{"compound": "cubic Ni-Cu compound NiCu2", "space_group": "Fm-3m", "method": "r2SCAN meta-GGA", "cell volume V (12 atoms) [Å³]": 158.0}